Simulation summary

We ran r2SCAN on tetragonal SiTe2 (#122) and found that its calculated density is 4.53 g/cc, its signed distance to the hull of all other phases (positive above) is 7 meV atom⁻¹ and its cohesion energy is 3.17 eV atom⁻¹. Experimentally, SiTe2 (CdI2 type, P-3m1) has a density of 4.39 g/cm³ (pycnometry).